Simulation summary

## orthorhombic InGaN2 [Pna21]
r²SCAN results
cell volume: 213.0 Å³
number of atoms in the cell: 16

## rhombohedral NaIrS2 [R-3m]
PET-OMAD-S (machine-learned potential) results
cell volume (hexagonal axes): 209.7 Å³
number of formula units Z: 3
volume per atom: 17.48 Å³

## CsCl-type TiOs
B3LYP results
cell volume (2 atoms): 29.94 Å³

## monoclinic B2S3 [P21/c]
HSE06 results
cell volume: 998.8 Å³
number of atoms in the cell: 40

## trigonal C2GeSi [P3m1]
PET-MAD-S 1.6 (machine-learned potential) results
cell volume (8 atoms): 97.39 Å³

## cubic Sc3InN4 [Pm-3m]
LAK results
cell volume: 96.29 Å³
number of formula units Z: 1

## cubic FeIrPd2 [Fm-3m]
BLYP results
cell volume: 250.4 Å³
number of atoms in the cell: 16
volume per atom: 15.65 Å³

## tetragonal Cd2ZnSe3 [I-4m2]
Stillinger-Weber (force field) results
cell volume (12 atoms): 311.2 Å³

## trigonal Hg4Zn2S3Se3 [P3m1]
Stillinger-Weber (force field) results
cell volume: 297.0 Å³
number of formula units Z: 1

## C12H10Br6CuN2O2 [P21/c]
r²SCAN+rVV10 results
cell volume (Z = 2): 929.9 Å³

## orthorhombic Sc2YAl3O9 [Cmmm]
SevenNet-0 (machine-learned potential) results
cell volume: 302.0 Å³
number of atoms in the cell: 30
volume per atom: 10.07 Å³

## PbZn8Ge3O16 [P2]
r²SCAN results
cell volume: 304.9 Å³
number of formula units Z: 1

## RbAcTiS4 [P21/m]
r²SCAN+rVV10 results
cell volume: 404.0 Å³
number of atoms in the cell: 14
volume per atom: 28.86 Å³

## BeWN2 [R3m]
r²SCAN results
cell volume (hexagonal axes, Z = 3): 106.4 Å³

## face-centered tetragonal indium
PBEsol results
cell volume (2 atoms): 50.98 Å³

## orthorhombic Sc6Pd3Li2Ag [Immm]
SevenNet-0 (machine-learned potential) results
cell volume: 455.1 Å³
number of atoms in the cell: 24